First-principles data

* MgHg2CdTe4 (I-42m): r2SCAN+rVV10 total spin moment 0.00 μB/formula unit
* As₂FeH₆NO₈ (No. 2): r2SCAN+U magnetic moment 0.00 μB/formula unit
* Hf2Bi (I4/mmm): r2SCAN+rVV10 magnetic moment 0.00 μB/formula unit
* Cs₂F₂I₄Mn (No. 139): BEEF-vdW (remark: another spin order may be lower) total magnetic moment per formula unit 3.06 μB
* Co₄HfMg₂Mo (No. 123): r²SCAN total magnetic moment 0.00 μB per formula unit
* HfLi₂N₂ (No. 186): r²SCAN total magnetic moment 0.00 μB/formula unit
* AuP₅Sb₄ (No. 2): r2SCAN+rVV10 total spin moment per formula unit 0.00 μB
* InV9S12 (R-3): r²SCAN total spin moment 0.00 μB/formula unit
* Cs₃NiO₆ (No. 1): r2SCAN+U total magnetic moment per formula unit 3.0 μB
* Ag₂Al₃PdY₃ (No. 189): r²SCAN magnetic moment 0.00 μB per formula unit
* CMnNaO₇P (No. 4): r2SCAN+U net magnetic moment 0.00 μB/formula unit
* In₃Se₃Te (No. 148): r2SCAN+rVV10 total spin moment 0.00 μB/formula unit
* Br₄K₂Mn (No. 139): r2SCAN+rVV10 (remark: not the ground state) total spin moment 5.00 μB/formula unit
* O₁₁Sn₄W (No. 2): PBEsol magnetic moment 0.00 μB/formula unit
* O₃PtSr (No. 185): r²SCAN net magnetic moment 0.00 μB/formula unit
* magnesium hydroxyfluoride (Mg(OH)F) (No. 31): HSE06 total spin moment 0.00 μB/formula unit
* ferric oxide (Fe₂O₃) (No. 12): r2SCAN+U total magnetic moment per formula unit 0.00 μB
* Ba₃O₄SiTe (No. 1): PBE total magnetic moment per formula unit 0.00 μB
* CaGa (Cmcm): r²SCAN magnetic moment per formula unit 0.00 μB
* O₆Os₂Ru (No. 136): PBEsol total spin moment per formula unit 0.00 μB
* strontium magnesium tungstate (Sr₂MgWO₆) (No. 12): r²SCAN magnetic moment per formula unit 0.00 μB
* Mn2RuIn (F-43m): PBEsol (remark: another spin order may be lower) magnetic moment per formula unit 1.02 μB
* BiGaO₃ (No. 161): HSE06 total spin moment 0.00 μB per formula unit
* Fe₄O₁₃P₅ (No. 2): PBEsol (remark: not the ground state; doubtful: the cells may be in different spin or electronic states, so their differences needn't come from the stated change) total magnetic moment 17.00 μB per formula unit
* NiO₈Rh₃ (No. 47): r²SCAN total magnetic moment 0.21 μB per formula unit
* CoGaNbS4 (Pc): r2SCAN+rVV10 net magnetic moment 0.00 μB/formula unit
* Pb₄Sb₃ (No. 166): rev-vdW-DF2 magnetic moment 0.00 μB/formula unit
* CoO₂Rb (No. 122): HSE06 magnetic moment per formula unit 0.00 μB
* Mo7B2 (P-4m2): r²SCAN magnetic moment per formula unit 0.00 μB
* Cu₂RuS₃ (No. 59): r2SCAN+rVV10 (remark: the magnetic order is undecided) magnetic moment 0.33 μB per formula unit
* MgNiO₂ (No. 123): r2SCAN+rVV10 (remark: other calculations of this phase find no net moment) magnetic moment 2.0 μB/formula unit
* lithium tetraiodoindate (LiInI₄) (No. 82): PBE magnetic moment 0.00 μB per formula unit